DFT results

At the r²SCAN level, Pt₂Ag₃Au₄ [C2/m] shows a mean Bader effective charge Q_B of Pt of -0.21 e, a mean Bader effective charge Q_B of Ag of 0.28 e and a mean Bader effective charge Q_B of Au of -0.10 e.
According to r²SCAN, CoNiAs [Pnma] has a mean Bader effective charge Q_B of Co of 0.07 e, a mean Bader effective charge Q_B of Ni of 0.23 e and a mean Bader effective charge Q_B of As of -0.30 e.